Computed values

When C24H20Cl2O2 [P-1, triclinic] is calculated with r²SCAN+rVV10, the electric field gradient V_zz at O is -18.2 ×10²¹ V/m², the electric field gradient asymmetry η at the oxygen nucleus is 0.30, the absolute value of the nuclear quadrupole coupling constant of oxygen is 11.2 MHz, the frequency of the uppermost O NQR line is 3.31 MHz, the electric field gradient V_zz at Cl is 34.7 ×10²¹ V/m² and the electric field gradient asymmetry η at the chlorine nucleus is 0.15.
When K2NiTeO6 [R3, rhombohedral] is calculated with r²SCAN+U, the electric field gradient V_zz at Ni is 2.88 ×10²¹ V/m², the electric field gradient asymmetry η at the nickel nucleus is 0.00, the absolute value of the nuclear quadrupole coupling constant of nickel is 11.3 MHz, the frequency of the uppermost Ni NQR line is 5.63 MHz, the electric field gradient V_zz at Te is 2.95 ×10²¹ V/m² and the electric field gradient asymmetry η at the tellurium nucleus is 0.00.
When Nb14WIr [Cmmm, orthorhombic] is calculated with r²SCAN, the electric field gradient V_zz at W is 20.6 ×10²¹ V/m².
We ran r²SCAN on Ca2NiAgN [P4/mmm, tetragonal] and found that its electric field gradient V_zz at Ca is -5.63 ×10²¹ V/m², its electric field gradient asymmetry η at the calcium nucleus is 0.05, its absolute value of the nuclear quadrupole coupling constant of calcium is 5.55 MHz, its frequency of the uppermost Ca NQR line is 1.19 MHz, its electric field gradient V_zz at Ni is -2.40 ×10²¹ V/m² and its electric field gradient asymmetry η at the nickel nucleus is 0.00.